At the SevenNet-l3i5 (machine-learned potential) level, MgN$_2$Sc$_2$Y$_4$Zn [I4/mmm] shows a unit cell volume of 422.3 Å³ and a number of formula units Z of 2. At the MACE-MPA-0 (machine-learned potential) level, CdLa$_2$O$_2$Sb$_2$Zn [P-4m2] shows a volume of the unit cell of 179.3 Å³ and a number of formula units Z of 1.